First-principles data

Formula  Space group  System  Functional  Remark  Result
MgV2Cl6  C2/m  -  PET-OMat-S+D3(BJ) (machine-learned potential)  not the ground state  lowest optical-branch frequency at the BZ center (negative for an imaginary mode) 83.01 cm⁻¹
tetragonal HgRbI  P4/nmm  -  HSE06  -  theoretical min. direct gap 2.75 eV; theoretical band gap with SOC 1.76 eV; theoretical minimum direct band gap with spin-orbit coupling 2.68 eV
NiGe on ZnO(000-1)  -  -  r²SCAN with HSE06 band edges  this method failed its lab check  electron Schottky barrier 0.13 eV; hole Schottky barrier 2.37 eV
trigonal Be2MgH6  P-31m  -  HSE06  -  E_f -0.1 eV/atom
cubic ScFeF6  Fm-3m  -  r²SCAN+U  -  antiferromagnetic ordering temperature 7.2 K; mean-field transition temperature T_MF 9.8 K; θ_CW -12 K; magnon bandwidth W 1.1 meV; maximum magnon velocity 0.79 km/s
cubic double perovskite BiYBa2O6  -  -  r²SCAN  -  energy above the hull (EAH) 7 meV/atom; E_coh 5.42 eV/atom; mass density 6.97 g/cm^3; ΔE_f with SOC -2.621 eV/atom
La3NiIr2Zn3  P-62m  -  r²SCAN  -  electron occupation of the 5d subshell per iridium atom 8.1; Ir 5d-band center vs. E_F (occupied states) -2.41 eV; electron occupation of the 3d subshell per zinc atom 10; Zn 3d-band center vs. E_F (occupied states) -7.26 eV
monoclinic C9H5AsS2  P2_1/c  -  r²SCAN + SOC  -  valence-band spin splitting Δ_v 0.00 meV; spin-splitting coefficient α_VB 0.00 eV Å; conduction-band spin splitting 0.00 meV; spin-splitting parameter α of the conduction band 0.00 eV Å
CdAlSbS  R3m  -  r²SCAN+rVV10  -  largest principal value of the r2SCAN BTE lattice thermal conductivity tensor at 300 K 10.48 W m⁻¹ K⁻¹
NiTeSe  Pmn21  -  r²SCAN  -  net magnetization 0.0 μB/atom
InGa5P5Sb  P3m1  +1.2% biaxial strain in the (0001) plane  GFN1-xTB (tight binding)  -  lowest optical-branch frequency at the BZ center (negative for an imaginary mode) 28.44 cm⁻¹
MgZnSe2  Pmn21  at 300 K  r²SCAN+rVV10  -  lattice thermal conductivity 13 W m⁻¹ K⁻¹; phonon thermal conductivity of the isotopically pure crystal 14 W m⁻¹ K⁻¹; lattice contribution to the thermal conductivity with 100 nm grains 6.2 W m⁻¹ K⁻¹; phonon thermal diffusivity D_ph 8.0 mm²/s; volumetric specific heat at constant volume 1.60 MJ/(m³ K); specific-heat-weighted anharmonic phonon linewidth in percent of frequency 0.85